DFT results

| formula | symmetry | theory | result |
|---|---|---|---|
| IrBa2 | P63mc, hexagonal | DFT (r2SCAN) | volume of the conventional unit cell 264.5 Å³; number of formula units Z 2 |
| PtHg | P4/mmm | DFT (PBEsol) | volume of the conventional unit cell (Z = 1) 34.30 Å³ |
| TiHfZn2Cu4Se8 | C2, monoclinic | DFT (PBEsol) | volume of the conventional unit cell 702.5 Å³; number of formula units Z 2 |
| Tm2Pt2Sn | P4/mbm | DFT (PBE) | volume of the conventional unit cell (Z = 2) 215.2 Å³ |
| SnGe4Si | C2, monoclinic | DFT (PBEsol) | volume of the conventional unit cell (24 atoms) 515.1 Å³ |
| Rb2Ge3Br8 | C2/m, monoclinic | r2SCAN+rVV10 | volume of the conventional unit cell 906.1 Å³; number of atoms in the cell 26 |
| ZnSb2S | R3m, rhombohedral | r2SCAN+D3(BJ) | volume of the conventional unit cell (hexagonal axes, 12 atoms) 328.2 Å³ |
| GaFeMn | Pnma, orthorhombic | DFT (r2SCAN) | volume of the conventional unit cell 158.5 Å³; number of atoms in the cell 12 |